Calculated properties

r2SCAN meta-GGA predicts that FeKI₄ (P4/nbm, #125) has a magnetic moment of 0.00 μB per formula unit.

optB86b-vdW gives Cr4NiGaS8 (F-43m) (remark: other calculations of this phase find no net moment) a magnetic moment of 10.71 μB per formula unit.

r2SCAN meta-GGA predicts that VOs₃K₂O₁₂ (Cm, #8) has a magnetic moment of 0.00 μB per formula unit.

r²SCANh gives RuAg₂CO₂F₆ (P-1, #2) (remark: the magnetic order is undecided) a magnetic moment of 0.00 μB per formula unit.

r2SCAN meta-GGA gives HfCuNaS₃ (Cmcm, #63) a magnetic moment of 0.00 μB per formula unit.

r2SCAN meta-GGA predicts that ZrGaN₂ (P4/mmm, #123) has a magnetic moment of 0.00 μB per formula unit.

DFT (PBE) gives HgTm (Pm-3m, #221) (remark: 4f moments left out) a magnetic moment of 0.00 μB per formula unit.

DFT (PBE) predicts that VTi₂HfSe₈ (P2, #3) (remark: another spin order may be lower) has a magnetic moment of 1.04 μB per formula unit.

r2SCAN meta-GGA predicts that Re₆W₂B (P-3m1, #164) has a magnetic moment of 0.00 μB per formula unit.

HSE06 hybrid DFT predicts that lutetium sulfide (Pnma, #62) has a magnetic moment of 0.00 μB per formula unit.

r²SCAN+rVV10 gives In₂ScS₄ (R-3m, #166) a magnetic moment of 0.00 μB per formula unit.

LAK gives Ti2CrIr (Fm-3m) (remark: doubtful) a magnetic moment of 0.91 μB per formula unit.

r2SCAN meta-GGA predicts that Mn₂ScB₂ (I4/mmm, #139) has a magnetic moment of 0.00 μB per formula unit.

WC gives Fe₈NbHf₃ (P3m1, #156) a magnetic moment of 11.17 μB per formula unit.

r²SCAN+U+rVV10 gives Tl2Cu7Sn2O12 (C2/m) a magnetic moment of 0.00 μB per formula unit.

r2SCAN meta-GGA predicts that Be₂Te₃O₈ (C2/c, #15) has a magnetic moment of 0.00 μB per formula unit.